[DFT-r2SCAN] CsCl-type YAs (Pm-3m): volume of the unit cell (2 atoms) = 45.60 Å³
[PET-OMat-S (machine-learned potential)] Hf2NbN3 (P-3m1): cell volume V (Z = 1) = 68.80 Å³
[DFT-HSE06] L21 FeCo2Ga: volume of the conventional unit cell = 195.6 Å³, number of formula units Z = 4, volume per atom = 12.23 Å³
[vdW-DF2] Ti2V4Pd3 (Fmm2): volume of the unit cell = 568.8 Å³, number of atoms in the cell = 36
[DFT-r2SCAN] CaPdAg3 (P21/m): unit-cell volume = 189.1 Å³, number of atoms in the cell = 10
[DFT-r2SCAN] MnCo6Ni6B (R-3): cell volume (hexagonal axes) = 447.7 Å³, number of formula units Z = 3, volume per atom = 10.66 Å³
[EAM (force field)] PdAuAg (C2): unit-cell volume (Z = 4) = 192.7 Å³, volume per atom = 16.05 Å³
[HSE06+D3] AgHgTeI (Pmma): unit cell volume (Z = 4) = 503.4 Å³, volume per atom = 31.46 Å³